[r2SCAN] Ba3Pt2Ga9 [Immm]: ρλ along the worst axis = 28.8 ×10⁻¹⁶ Ω m²
[HSE06] Cs2RbK2ReO6 [C2/m]: computed min. direct gap = 3.60 eV, computed SOC-corrected band gap = 3.55 eV, computed min. direct gap (incl. SOC) = 3.56 eV
[r2SCAN+rVV10] Zr5As2Te4 [R-3m] (remark: metallic, and in good metals electrons carry most of the heat): B/G = 1.79, longitudinal elastic wave velocity (vl) = 3.89 km s⁻¹, vt = 2.20 km s⁻¹, Debye sound velocity vD = 2.45 km s⁻¹, ΘD = 251 K, minimum lattice contribution to the thermal conductivity = 0.55 W/m·K
[r2SCAN] YPtP [P-6m2]: intraband plasma frequency = 4.24 eV, √⟨v_F²⟩ = 6.08 ×10⁵ m/s, resistivity–mean free path product (ρλ) = 17.8 ×10⁻¹⁶ Ω m², minimum plasma frequency = 4.14 eV, largest principal plasma frequency = 4.30 eV, ρ0λ along the best axis = 16.2 ×10⁻¹⁶ Ω m²
[r2SCAN] RhPtAg [P4/nmm]: ρλ along the worst axis = 15.4 ×10⁻¹⁶ Ω m²
[r2SCAN] Ba2Sr2MnFeTa2O12 [C2/m]: site magnetic moment (max.) = 4.10 μB, net magnetization = 0.00 T, E(lowest non-FM order) − E(FM) = -43 meV per magnetic atom
[LDA] CuCdHgAlS4 [I-4]: me* = 0.11 mₑ
[r2SCAN+rVV10+SOC] PbSnSeS [Pmm2], +2% (100) biaxial strain: strain energy per atom = 5.653 meV/atom, mean in-plane stress (negative in compression) = 1.598 GPa